Simulation summary

formula	symmetry	system	method	film thickness (nucleus to nucleus) [Å]	minimum interatomic distance [Å]
LiC2HO2	P-1	(010) surface, 9.4 Å film	r²SCAN	7.737	1.084